Calculated properties

When FeTaTi4 in C2/m is calculated with DFT-r2SCAN, the Ti-site μ_spin magnitude (incl. SOC) is 0.19 μ_B, the Fe-site μ_spin magnitude (incl. SOC) is 0.78 μ_B and the net spin magnetisation including spin-orbit coupling is 0.50 μB per formula unit.